Computed values

a-Ge₅₀Se₃₉Sb₁₁ / r²SCAN+rVV10 (remark: a learned potential made the glass; its conductivities tend to be high) / Cahill-Watson-Pohl minimum thermal conductivity at T = 300 K 0.39 W/m-K / high-temperature limit of the Cahill-Pohl minimum thermal conductivity 0.40 W/m-K / vL 3.02 km/s / transverse sound velocity 1.71 km/s
VRuAl₂O₆ (P1, No. 1) / r²SCAN+U / theoretical direct gap Eg^dir 0.62 eV